Computed values

Compound & Symmetry & Method & T$_{c}$ (anisotropic Eliashberg, r2SCAN) [K] \\
\hline
N$_{5}$Sc$_{6}$ & C2/m & anisotropic Eliashberg theory in r2SCAN & 0.0 \\
Ir$_{3}$Lu$_{2}$Si$_{5}$ & Ibam & anisotropic Eliashberg theory in r2SCAN & 1.7 \\
Sc2AsSe & R-3m & anisotropic Eliashberg theory in r2SCAN & 0.0 \\